When LaMn2C2 (space group Fddd) is calculated with r2SCAN meta-GGA, the unscreened free-carrier plasma energy ħω_p is 2.13 eV, the smallest principal value of unscreened ħω_p is 1.93 eV, the lowest plasmon frequency is 11.87 eV, the solar absorptance of an opaque sample is 50 %, the daylight transmittance of a 10 nm film is 29 % and the energy width ΔE of the hyperbolic window is 0.00 eV. When the copper scandium selenide CuSc5Se4 (space group I4/m, No. 87) is calculated with r2SCAN meta-GGA, the E_f is -1.50 eV per atom.